formula, method, remark, result
"melt-quenched amorphous Si–N–H (30 at.% Si, 30 at.% N and 40 at.% H, 2.188 g/cc)", r2SCAN+rVV10, a learned potential made the glass, harmonic lattice specific heat CV at 100 K 0.244 J/(g K); harmonic lattice specific heat CV at 150 K 0.412 J/(g K); harmonic lattice specific heat CV at 200 K 0.575 J/(g K); harmonic lattice specific heat CV at 250 K 0.729 J/(g K); harmonic lattice specific heat CV at 300 K 0.868 J/(g K); harmonic lattice specific heat CV at 400 K 1.09 J/(g K)
melt-quenched amorphous Hf0.82Mg0.1La0.08O1.86, r2SCAN+rVV10, a learned potential made the glass, harmonic lattice specific heat CV at 500 K 0.337 J/(g K); harmonic lattice specific heat CV at 600 K 0.348 J/(g K)
amorphous Ge44Sb20S36, r2SCAN+rVV10, a learned potential made the glass, harmonic lattice specific heat CV at 500 K 0.358 J/(g K); harmonic lattice specific heat CV at 600 K 0.361 J/(g K)
amorphous C60H23Si9O8 at 2.259 g/cm³, r2SCAN+rVV10, a learned potential made the glass, harmonic lattice specific heat CV at 500 K 1.31 J/(g K); harmonic lattice specific heat CV at 600 K 1.47 J/(g K)
a-Fe84Sn16, r2SCAN meta-GGA, a learned potential made the glass; some cells are partly ordered, harmonic lattice specific heat CV at 100 K 0.226 J/(g K); harmonic lattice specific heat CV at 150 K 0.293 J/(g K); harmonic lattice specific heat CV at 200 K 0.325 J/(g K); harmonic lattice specific heat CV at 250 K 0.342 J/(g K); harmonic lattice specific heat CV at 300 K 0.353 J/(g K); harmonic lattice specific heat CV at 400 K 0.363 J/(g K)
amorphous In41Sn23Ga19W17 oxide, r2SCAN+rVV10, a learned potential made the glass, harmonic lattice specific heat CV at 100 K 0.161 J/(g K); harmonic lattice specific heat CV at 150 K 0.234 J/(g K); harmonic lattice specific heat CV at 200 K 0.291 J/(g K); harmonic lattice specific heat CV at 250 K 0.333 J/(g K); harmonic lattice specific heat CV at 300 K 0.364 J/(g K); harmonic lattice specific heat CV at 400 K 0.405 J/(g K)
amorphous Ta95Al5 oxide, r2SCAN+rVV10, a learned potential made the glass, harmonic lattice specific heat CV at 100 K 0.129 J/(g K); harmonic lattice specific heat CV at 150 K 0.189 J/(g K); harmonic lattice specific heat CV at 200 K 0.235 J/(g K); harmonic lattice specific heat CV at 250 K 0.271 J/(g K); harmonic lattice specific heat CV at 300 K 0.298 J/(g K); harmonic lattice specific heat CV at 400 K 0.333 J/(g K)
melt-quenched amorphous Ge35Sb26Se39, r2SCAN+rVV10, a learned potential made the glass, harmonic lattice specific heat CV at 500 K 0.279 J/(g K); harmonic lattice specific heat CV at 600 K 0.281 J/(g K)
melt-quenched amorphous Ge19Sb28Se21Te32, r2SCAN+rVV10, a learned potential made the glass, harmonic lattice specific heat CV at 500 K 0.234 J/(g K); harmonic lattice specific heat CV at 600 K 0.235 J/(g K)
melt-quenched amorphous B0.58Si0.24Y0.18OxNy (N/(N+O) = 0.43), r2SCAN+rVV10, a learned potential made the glass, harmonic lattice specific heat CV at 100 K 0.231 J/(g K); harmonic lattice specific heat CV at 150 K 0.361 J/(g K); harmonic lattice specific heat CV at 200 K 0.475 J/(g K); harmonic lattice specific heat CV at 250 K 0.574 J/(g K); harmonic lattice specific heat CV at 300 K 0.659 J/(g K); harmonic lattice specific heat CV at 400 K 0.793 J/(g K)
melt-quenched amorphous Si0.9Al0.1OxNy (N/(N+O) = 0.2), r2SCAN+rVV10, a learned potential made the glass, harmonic lattice specific heat CV at 500 K 0.971 J/(g K); harmonic lattice specific heat CV at 600 K 1.04 J/(g K)
melt-quenched amorphous Ge44Se28Te28, r2SCAN+rVV10, a learned potential made the glass, harmonic lattice specific heat CV at 500 K 0.274 J/(g K); harmonic lattice specific heat CV at 600 K 0.275 J/(g K)
"melt-quenched amorphous TiO2-Al2O3-ZrO2 (21.3 mol% ZrO2 and 18.3 mol% Al2O3, balance TiO2)", r2SCAN+rVV10, a learned potential made the glass, harmonic lattice specific heat CV at 500 K 0.780 J/(g K); harmonic lattice specific heat CV at 600 K 0.812 J/(g K)
melt-quenched amorphous Ti0.9Ge0.1O2, r2SCAN+rVV10, a learned potential made the glass, harmonic lattice specific heat CV at 100 K 0.234 J/(g K); harmonic lattice specific heat CV at 150 K 0.381 J/(g K); harmonic lattice specific heat CV at 200 K 0.499 J/(g K); harmonic lattice specific heat CV at 250 K 0.590 J/(g K); harmonic lattice specific heat CV at 300 K 0.657 J/(g K); harmonic lattice specific heat CV at 400 K 0.744 J/(g K)
melt-quenched amorphous Ge18Sb19Te63, r2SCAN+rVV10, a learned potential made the glass, harmonic lattice specific heat CV at 500 K 0.212 J/(g K); harmonic lattice specific heat CV at 600 K 0.212 J/(g K)
amorphous Ge32Se39Te29, r2SCAN+rVV10, a learned potential made the glass, harmonic lattice specific heat CV at 500 K 0.269 J/(g K); harmonic lattice specific heat CV at 600 K 0.271 J/(g K)
amorphous Co75P25, r2SCAN meta-GGA, a learned potential made the glass, harmonic lattice specific heat CV at 100 K 0.233 J/(g K); harmonic lattice specific heat CV at 150 K 0.326 J/(g K); harmonic lattice specific heat CV at 200 K 0.379 J/(g K); harmonic lattice specific heat CV at 250 K 0.410 J/(g K); harmonic lattice specific heat CV at 300 K 0.429 J/(g K); harmonic lattice specific heat CV at 400 K 0.450 J/(g K)
a-B10Co75Si15, r2SCAN meta-GGA, a learned potential made the glass; some cells are partly ordered, harmonic lattice specific heat CV at 500 K 0.479 J/(g K); harmonic lattice specific heat CV at 600 K 0.487 J/(g K)
melt-quenched amorphous Si0.75Zr0.25O2, r2SCAN+rVV10, a learned potential made the glass, harmonic lattice specific heat CV at 100 K 0.235 J/(g K); harmonic lattice specific heat CV at 150 K 0.362 J/(g K); harmonic lattice specific heat CV at 200 K 0.466 J/(g K); harmonic lattice specific heat CV at 250 K 0.551 J/(g K); harmonic lattice specific heat CV at 300 K 0.621 J/(g K); harmonic lattice specific heat CV at 400 K 0.726 J/(g K)
melt-quenched amorphous As29In9Sb10Se52, r2SCAN+rVV10, a learned potential made the glass, harmonic lattice specific heat CV at 100 K 0.212 J/(g K); harmonic lattice specific heat CV at 150 K 0.249 J/(g K); harmonic lattice specific heat CV at 200 K 0.266 J/(g K); harmonic lattice specific heat CV at 250 K 0.275 J/(g K); harmonic lattice specific heat CV at 300 K 0.280 J/(g K); harmonic lattice specific heat CV at 400 K 0.285 J/(g K)
melt-quenched amorphous Si0.76La0.18Al0.06OxNy (N/(N+O) = 0.59), r2SCAN+rVV10, a learned potential made the glass, harmonic lattice specific heat CV at 100 K 0.178 J/(g K); harmonic lattice specific heat CV at 150 K 0.289 J/(g K); harmonic lattice specific heat CV at 200 K 0.386 J/(g K); harmonic lattice specific heat CV at 250 K 0.468 J/(g K); harmonic lattice specific heat CV at 300 K 0.537 J/(g K); harmonic lattice specific heat CV at 400 K 0.638 J/(g K)
"melt-quenched amorphous SiO2-B2O3-Al2O3-Li2O (16 mol% B2O3, 6.4 mol% Al2O3 and 5.8 mol% Li2O, balance SiO2)", r2SCAN+rVV10, a learned potential made the glass, harmonic lattice specific heat CV at 100 K 0.293 J/(g K); harmonic lattice specific heat CV at 150 K 0.453 J/(g K); harmonic lattice specific heat CV at 200 K 0.589 J/(g K); harmonic lattice specific heat CV at 250 K 0.704 J/(g K); harmonic lattice specific heat CV at 300 K 0.801 J/(g K); harmonic lattice specific heat CV at 400 K 0.953 J/(g K)
amorphous Zr60Ti40 oxide, r2SCAN+rVV10, a learned potential made the glass, harmonic lattice specific heat CV at 100 K 0.192 J/(g K); harmonic lattice specific heat CV at 150 K 0.310 J/(g K); harmonic lattice specific heat CV at 200 K 0.404 J/(g K); harmonic lattice specific heat CV at 250 K 0.474 J/(g K); harmonic lattice specific heat CV at 300 K 0.525 J/(g K); harmonic lattice specific heat CV at 400 K 0.590 J/(g K)
"melt-quenched amorphous SnO2-Ga2O3-In2O3-ZnO (20.8 mol% ZnO, 16.9 mol% Ga2O3 and 13 mol% In2O3, balance SnO2)", r2SCAN+rVV10, a learned potential made the glass, harmonic lattice specific heat CV at 500 K 0.477 J/(g K); harmonic lattice specific heat CV at 600 K 0.492 J/(g K)
melt-quenched amorphous In0.78Ga0.17Sn0.05O1.525, r2SCAN+rVV10, a learned potential made the glass, harmonic lattice specific heat CV at 500 K 0.434 J/(g K); harmonic lattice specific heat CV at 600 K 0.447 J/(g K)
melt-quenched amorphous Si0.6Al0.32Zr0.08OxNy (N/(N+O) = 0.51), r2SCAN+rVV10, a learned potential made the glass, harmonic lattice specific heat CV at 500 K 0.897 J/(g K); harmonic lattice specific heat CV at 600 K 0.955 J/(g K)
melt-quenched amorphous Ge37Sb14Se10Te39, r2SCAN+rVV10, a learned potential made the glass, harmonic lattice specific heat CV at 100 K 0.192 J/(g K); harmonic lattice specific heat CV at 150 K 0.218 J/(g K); harmonic lattice specific heat CV at 200 K 0.229 J/(g K); harmonic lattice specific heat CV at 250 K 0.234 J/(g K); harmonic lattice specific heat CV at 300 K 0.238 J/(g K); harmonic lattice specific heat CV at 400 K 0.241 J/(g K)
"melt-quenched amorphous In2O3-SnO2-SiO2 (32.5 mol% In2O3 and 18.5 mol% SiO2, balance SnO2)", r2SCAN+rVV10, a learned potential made the glass, harmonic lattice specific heat CV at 500 K 0.460 J/(g K); harmonic lattice specific heat CV at 600 K 0.476 J/(g K)
melt-quenched amorphous Li2O-doped SiO2 (16.3 mol% Li2O), r2SCAN+rVV10, a learned potential made the glass, harmonic lattice specific heat CV at 100 K 0.295 J/(g K); harmonic lattice specific heat CV at 150 K 0.469 J/(g K); harmonic lattice specific heat CV at 200 K 0.615 J/(g K); harmonic lattice specific heat CV at 250 K 0.735 J/(g K); harmonic lattice specific heat CV at 300 K 0.834 J/(g K); harmonic lattice specific heat CV at 400 K 0.982 J/(g K)
amorphous Zr67B22Nb11, r2SCAN meta-GGA, a learned potential made the glass, harmonic lattice specific heat CV at 500 K 0.323 J/(g K); harmonic lattice specific heat CV at 600 K 0.328 J/(g K)
amorphous Al66Ta21Hf13 oxide, r2SCAN+rVV10, a learned potential made the glass, harmonic lattice specific heat CV at 500 K 0.548 J/(g K); harmonic lattice specific heat CV at 600 K 0.574 J/(g K)
melt-quenched amorphous As17Ge35Te48, r2SCAN+rVV10, a learned potential made the glass, harmonic lattice specific heat CV at 100 K 0.190 J/(g K); harmonic lattice specific heat CV at 150 K 0.219 J/(g K); harmonic lattice specific heat CV at 200 K 0.232 J/(g K); harmonic lattice specific heat CV at 250 K 0.238 J/(g K); harmonic lattice specific heat CV at 300 K 0.242 J/(g K); harmonic lattice specific heat CV at 400 K 0.246 J/(g K)